Calculated properties

Fe2 Ir1 Pt1 (Cmmm) was studied in r²SCAN, where its energy above hull equals 13 meV/atom, its cohesive energy equals 5.79 eV/atom, its states at Fermi level equals 0.48 per eV per atom, its unenhanced Sommerfeld coefficient equals 4.56 mJ/(mol K²), its density equals 15.22 g/cm³ and its formation energy with spin-orbit coupling equals -0.249 eV/atom.
Within r²SCAN, Y4HfIn5 (P4/mmm) is found to have an energy above hull of 77 meV/atom, a cohesive energy of 3.97 eV/atom, a states at Fermi level of 0.44 per eV per atom, an unenhanced Sommerfeld coefficient of 10.4 mJ/(mol K²), a density of 7.22 g/cm³ and a formation energy with spin-orbit coupling of -0.491 eV/atom.
La12Co6Ge (Im-3) was studied in r²SCAN, where its energy above hull equals 93 meV/atom, its cohesive energy equals 4.26 eV/atom, its states at Fermi level equals 0.64 per eV per atom, its unenhanced Sommerfeld coefficient equals 28.9 mJ/(mol K²) and its density equals 6.71 g/cm³.
C2 Ge2 Hf1 Zr3 (P3m1) was studied in r²SCAN, where its energy above hull equals 64 meV/atom, its cohesive energy equals 6.70 eV/atom, its states at Fermi level equals 0.38 per eV per atom, its unenhanced Sommerfeld coefficient equals 7.12 mJ/(mol K²), its density equals 7.88 g/cm³ and its formation energy with spin-orbit coupling equals -0.899 eV/atom.
Au2 Pd3 Zr1 (Cmmm) was studied in r²SCAN, where its energy above hull equals 0.0 meV/atom, its cohesive energy equals 4.72 eV/atom, its states at Fermi level equals 0.32 per eV per atom, its unenhanced Sommerfeld coefficient equals 4.50 mJ/(mol K²), its density equals 13.46 g/cm³ and its formation energy with spin-orbit coupling equals -0.593 eV/atom.
Ti6IrPd (I4/mmm) was studied in r²SCAN, where its energy above hull equals 55 meV/atom, its cohesive energy equals 5.34 eV/atom, its states at Fermi level equals 1.02 per eV per atom, its unenhanced Sommerfeld coefficient equals 19.28 mJ/(mol K²), its density equals 7.61 g/cm³ and its formation energy with spin-orbit coupling equals -0.421 eV/atom.
Within r²SCAN, Bi2 O4 Pd1 (I4cm) is found to have an energy above hull of 84 meV/atom, a cohesive energy of 3.88 eV/atom, a states at Fermi level of 0.14 per eV per atom, an unenhanced Sommerfeld coefficient of 2.38 mJ/(mol K²), a density of 8.45 g/cm³ and a formation energy with spin-orbit coupling of -0.908 eV/atom. When Bi2 O4 Pd1 (tetragonal, Bi2CuO4 type, P4/ncc) is measured, the density is 8.937 g/cm³ (X-ray density, X-ray diffraction).
Au1 Pt9 Sn2 (P4/mmm) was studied in r²SCAN, where its energy above hull equals 33 meV/atom, its cohesive energy equals 5.32 eV/atom, its states at Fermi level equals 0.81 per eV per atom, its unenhanced Sommerfeld coefficient equals 22.9 mJ/(mol K²), its density equals 18.79 g/cm³ and its formation energy with spin-orbit coupling equals -0.202 eV/atom.
O6 Rh1 Sc1 Sr2 (Fm-3m) was studied in r²SCAN, where its energy above hull equals 0.0 meV/atom, its cohesive energy equals 5.59 eV/atom, its states at Fermi level equals 0.30 per eV per atom, its unenhanced Sommerfeld coefficient equals 7.0 mJ/(mol K²) and its density equals 5.50 g/cm³.
Within r²SCAN, Ir1 Ni1 Ti1 Zn1 (F-43m) is found to have an energy above hull of 26 meV/atom, a cohesive energy of 5.07 eV/atom, a states at Fermi level of 0.66 per eV per atom, an unenhanced Sommerfeld coefficient of 6.24 mJ/(mol K²), a density of 11.3 g/cm³ and a formation energy with spin-orbit coupling of -0.579 eV/atom.
Ac4 B1 Cl5 (Immm) was studied in r2SCAN+rVV10, where its energy above hull equals 132 meV/atom, its cohesive energy equals 4.74 eV/atom, its states at Fermi level equals 0.41 per eV per atom, its unenhanced Sommerfeld coefficient equals 9.7 mJ/(mol K²), its density equals 5.93 g/cm³ and its formation energy with spin-orbit coupling equals -1.912 eV/atom.
Ga6 Sc2 Zr1 (P6/mmm) was studied in r²SCAN, where its energy above hull equals 41 meV/atom, its cohesive energy equals 4.01 eV/atom, its states at Fermi level equals 0.31 per eV per atom, its unenhanced Sommerfeld coefficient equals 6.48 mJ/(mol K²) and its density equals 6.33 g/cm³.
Ba2 In1 Pt2 Sn3 (Cm) was studied in r²SCAN, where its energy above hull equals 9 meV/atom, its cohesive energy equals 4.26 eV/atom, its states at Fermi level equals 0.37 per eV per atom, its unenhanced Sommerfeld coefficient equals 6.96 mJ/(mol K²), its density equals 8.59 g/cm³ and its formation energy with spin-orbit coupling equals -0.795 eV/atom.
HfBi2 (Fmmm) was studied in r2SCAN+rVV10, where its energy above hull equals 53 meV/atom, its cohesive energy equals 4.09 eV/atom, its states at Fermi level equals 0.50 per eV per atom, its unenhanced Sommerfeld coefficient equals 3.54 mJ/(mol K²), its density equals 11.73 g/cm³ and its formation energy with spin-orbit coupling equals -0.149 eV/atom.
Within r²SCAN, Ba2 Cu1 Ni2 (Immm) is found to have an energy above hull of 114 meV/atom, a cohesive energy of 3.37 eV/atom, a states at Fermi level of 0.42 per eV per atom, an unenhanced Sommerfeld coefficient of 5.00 mJ/(mol K²) and a density of 6.42 g/cm³.
Within r2SCAN+U, Fe2 Ni3 O24 P6 Sb1 (R3) is found to have an energy above hull of 108 meV/atom, a states at Fermi level of 0.18 per eV per atom, an unenhanced Sommerfeld coefficient of 15.5 mJ/(mol K²), a density of 3.79 g/cm³ and a formation energy with spin-orbit coupling of -1.983 eV/atom.
Within r2SCAN+rVV10, HfTiTe3 (P21/m) is found to have an energy above hull of 31 meV/atom, a cohesive energy of 4.71 eV/atom, a states at Fermi level of 0.42 per eV per atom, an unenhanced Sommerfeld coefficient of 4.90 mJ/(mol K²), a density of 7.64 g/cm³ and a formation energy with spin-orbit coupling of -0.881 eV/atom.
Within r²SCAN, C1 P2 S3 Sc6 (C2/m) is found to have an energy above hull of 23 meV/atom, a cohesive energy of 5.77 eV/atom, a states at Fermi level of 0.30 per eV per atom, an unenhanced Sommerfeld coefficient of 8.5 mJ/(mol K²) and a density of 3.51 g/cm³.
ordered Hf0.5Zr0.5Ge (R-3m) was studied in r²SCAN, where its energy above hull equals 27 meV/atom, its cohesive energy equals 5.72 eV/atom, its states at Fermi level equals 0.21 per eV per atom, its unenhanced Sommerfeld coefficient equals 0.98 mJ/(mol K²), its density equals 8.54 g/cm³ and its formation energy with spin-orbit coupling equals -0.772 eV/atom.
Within r²SCAN, Ca1 Ge3 La2 Pd4 (P-4m2) is found to have an energy above hull of 80 meV/atom, a cohesive energy of 4.65 eV/atom, a states at Fermi level of 0.57 per eV per atom, an unenhanced Sommerfeld coefficient of 13.3 mJ/(mol K²) and a density of 7.68 g/cm³.
Within r²SCAN, Co5 In1 Y5 (Cmcm) is found to have an energy above hull of 81 meV/atom, a cohesive energy of 4.40 eV/atom, a states at Fermi level of 0.54 per eV per atom, an unenhanced Sommerfeld coefficient of 14.1 mJ/(mol K²) and a density of 6.27 g/cm³.
Al1 Mn2 V1 (Fm-3m) was studied in r²SCAN, where its energy above hull equals 0.0 meV/atom, its cohesive energy equals 4.04 eV/atom, its states at Fermi level equals 0.42 per eV per atom, its unenhanced Sommerfeld coefficient equals 3.96 mJ/(mol K²) and its density equals 5.62 g/cm³.
Co1 Ge2 Pd1 Y1 (I-4m2) was studied in r²SCAN, where its energy above hull equals 9 meV/atom, its cohesive energy equals 4.83 eV/atom, its states at Fermi level equals 0.37 per eV per atom, its unenhanced Sommerfeld coefficient equals 4.40 mJ/(mol K²) and its density equals 7.71 g/cm³.
Zr6TaZn5 (Immm) was studied in r²SCAN, where its energy above hull equals 48 meV/atom, its cohesive energy equals 4.34 eV/atom, its states at Fermi level equals 0.96 per eV per atom, its unenhanced Sommerfeld coefficient equals 27.1 mJ/(mol K²), its density equals 7.77 g/cm³ and its formation energy with spin-orbit coupling equals -0.221 eV/atom.